Ta3Re2B2 (Cmmm); r2SCAN; net magnetic moment 0.00 μB/formula unit
layered perovskite Ca3Ti2O7; r2SCAN; total spin moment per formula unit 0.00 μB
strontium molybdenum oxide (Sr7Mo4O19) (C2/m, monoclinic); r2SCAN; net magnetic moment 0.00 μB per formula unit
C5H13Cl3N2Mn (P21, monoclinic); HSE06+D3 (remark: another spin order may be lower); magnetic moment 5.00 μB per formula unit